Computed values

According to r2SCAN with HSE06 band edges, Mg_Ga in alpha′-Ga₂S₃ (space group #9) (crystallographic site 4a located at 0, 0.07, 0) (remark: further charges may be stable) has a 0–0 transition energy for electron capture starting from charge state 0 of 2.08 eV, an E_rel (e⁻ capture at q = 0) of 0.44 eV, an average phonon energy ⟨ħω⟩ for electron trapping at a defect of charge 0 of 35 meV, a lower bound on the electron–phonon coupling strength (Huang–Rhys S) for electron capture at defect charge 0 of 12.5, a classical barrier for nonradiative electron capture in the 0 charge state of 1.54 eV and a photoluminescence peak energy for radiative recombination of a conduction-band electron with the defect in charge state 0 of 1.64 eV. At the r2SCAN with HSE06 band edges level, B_Si in Si₅O₂₅P₆ (space group #148) (Wyckoff position 6c at (0, 0, 0.43)) (remark: further charges may be stable) shows a 0–0 transition energy for electron capture starting from charge state 0 of 5.81 eV, an E_rel (e⁻ capture at q = 0) of 2.50 eV, an average phonon energy ⟨ħω⟩ for electron trapping at a defect of charge 0 of 75 meV, a lower bound on the electron–phonon coupling strength (Huang–Rhys S) for electron capture at defect charge 0 of 33.3, a classical barrier for nonradiative electron capture in the 0 charge state of 1.09 eV and a photoluminescence peak energy for radiative recombination of a conduction-band electron with the defect in charge state 0 of 3.31 eV.